Formula & Space group & Method & Equilibrium volume V$_0$ within the random phase approximation (RPA) [A^3/atom] \\
\hline
SrAg$_8$Ga$_4$ & I4/mmm & the RPA on the volume (on r²SCAN's orbitals) & 18.07 \\
SrGeSe$_2$ & Pmc2$_1$ & the RPA on the volume (on r²SCAN's orbitals) & 25.59 \\
MgHgF$_4$ & C2/c & the RPA on the volume (on r²SCAN's orbitals) & 12.84 \\